{"formula": "CuInO2", "sg": "P3m1", "xc": "GGA-PBE", "cell volume V (4 atoms) [Å³]": 57.53}
{"formula": "CaThRh4", "sg": "F-43m", "xc": "r²SCAN", "unit cell volume (Z = 4) [Å³]": 431.8}